Computed values

| compound | method | remark | result |
|---|---|---|---|
| La2O2Se(0001) (P-3m1)/SrWO4(101) (I41/a) heterojunction | r2SCAN+rVV10 with HSE06 band edges | - | valence-band edge of La2O2Se above that of SrWO4 2.80 eV; conduction-band edge of La2O2Se above that of SrWO4 0.12 eV |
| R-3m RbSmS2(0001) on F-43m GaAs(111)A, fit 2 | r2SCAN+rVV10 with HSE06 band edges | 4f levels left out | valence-band edge of RbSmS2 above that of GaAs 0.842 eV; conduction-band edge of RbSmS2 above that of GaAs 2.63 eV |
| Fm-3m MgS(100) on C2/m Ga2O3(100) | r2SCAN+rVV10 with HSE06 band edges | - | valence-band edge of MgS above that of Ga2O3 1.99 eV; conduction-band edge of MgS above that of Ga2O3 1.66 eV |
| BN(0001) (P63/mmc)/GeF2(101) (P212121) heterojunction | r2SCAN+rVV10 with HSE06 band edges | - | valence-band edge of BN above that of GeF2 0.0395 eV; conduction-band edge of BN above that of GeF2 0.415 eV |
| LiI(100) (Fm-3m)/Li2PdO2(001) (Immm) heterojunction | r2SCAN+rVV10 with HSE06 band edges | - | valence-band edge of LiI above that of Li2PdO2 -0.458 eV; conduction-band edge of LiI above that of Li2PdO2 1.26 eV |
| GeSe(100) (Pnma)/Li3Sb(110) (Fm-3m) heterojunction | r2SCAN+rVV10 with HSE06 band edges | - | valence-band edge of GeSe above that of Li3Sb -0.59 eV; conduction-band edge of GeSe above that of Li3Sb -0.28 eV |
| 6H SiC(0001)B/CaMg2N2(0001) (P-3m1) heterojunction | r2SCAN+rVV10 with HSE06 band edges | - | valence-band edge of SiC above that of CaMg2N2 -0.72 eV; conduction-band edge of SiC above that of CaMg2N2 -1.11 eV |
| RhF3(01-12) (R-3c)/CdAs2(100) (I4122) heterojunction, lattice match 2 | r2SCAN+rVV10 with HSE06 band edges | - | valence-band edge of RhF3 above that of CdAs2 -1.39 eV; conduction-band edge of RhF3 above that of CdAs2 0.907 eV |
| LaOF(101) (P4/nmm)/CaSO4(100) (Cmcm) heterojunction | r2SCAN+rVV10 with HSE06 band edges | - | valence-band edge of LaOF above that of CaSO4 1.58 eV; conduction-band edge of LaOF above that of CaSO4 -0.245 eV |
| InSb(110) (F-43m)/Cu2SiSe3(010) (Cc) heterojunction | r2SCAN+rVV10 with HSE06 band edges | - | valence-band edge of InSb above that of Cu2SiSe3 0.61 eV; conduction-band edge of InSb above that of Cu2SiSe3 -0.71 eV |
| La2Hf2O7(110) (Fd-3m)/CuInS2(110) (I-42d) heterojunction | r2SCAN+rVV10 with HSE06 band edges | - | valence-band edge of La2Hf2O7 above that of CuInS2 -2.70 eV; conduction-band edge of La2Hf2O7 above that of CuInS2 2.02 eV |
| Ge(100) (Fd-3m)/Rb2P3(011) (Fmmm) heterojunction | r2SCAN+rVV10 with HSE06 band edges | - | valence-band edge of Ge above that of Rb2P3 0.647 eV; conduction-band edge of Ge above that of Rb2P3 -0.0384 eV |